HISS run on CaIr2SiP [I4mm, No. 107] (remark: without LO-TO splitting) finished: highest-frequency Γ mode without LO–TO splitting = 502 cm⁻¹
r²SCAN run on Zr6RhAl2 [P-62m, No. 189], Hg incorporated on the Al sublattice, 1/6 substitution finished: N(E) within ~0.4 eV of EF = 1.008 states/eV per atom